DFT results

We ran HSE06 + spin-orbit coupling on the Al0.375Ga0.625As/AlAs0.4375P0.5625 heterojunction, strained to In0.3125Ga0.6875P (001) and found that its conduction-band edge of AlAs0.4375P0.5625 above that of Al0.375Ga0.625As is -0.479 eV, its valence-band edge of Al0.375Ga0.625As above that of AlAs0.4375P0.5625 is 0.681 eV, its theoretical bandgap of Al0.375Ga0.625As is 1.822 eV and its theoretical bandgap of AlAs0.4375P0.5625 is 2.024 eV.
When Ag15 Ca2 In2 (space group No. 166) is calculated with r²SCAN, the volume is 20.0 Å3/atom.